Computed values

crystal & space group & functional & result \\
\hline
NaN3 & R-3m & r²SCAN & unit cell volume (hexagonal axes) 170.9 Å³; number of atoms in the cell 12; volume per atom 14.24 Å³ \\
ordered LiGa0.5Al0.5O2 & C2/m & r²SCAN & conventional cell volume 134.5 Å³; number of atoms in the cell 16 \\
Ba2YbTaO6 & Fm-3m & PET-OMat-S (machine-learned potential) & conventional cell volume (40 atoms) 604.8 Å³ \\
WMoGa & I4mm & HSE12s+SOC & volume of the unit cell (6 atoms) 91.39 Å³; volume per atom 15.23 Å³ \\